DFT results

AgAuIn2Pd2 (space group Cm) | PET-MAD-S 1.6 (machine-learned potential) | volume of the conventional unit cell (12 atoms) 210.5 Å³ | volume per atom 17.54 Å³
FePd2Ti (space group I4/mmm) | EAM (force field) | unit-cell volume (8 atoms) 118.6 Å³ | volume per atom 14.82 Å³